Calculated properties

Compound & Space group & Method & Result \\
\hline
rhombohedral ordered MgHf₀.₅Ti₀.₅O₃ & R3, #146 & MS0 & unit cell volume (hexagonal axes) 323.6 Å³; number of atoms in the cell 30 \\
KMn2PTe & I4mm & r2SCAN+rVV10 & unit cell volume 247.7 Å³; number of atoms in the cell 10 \\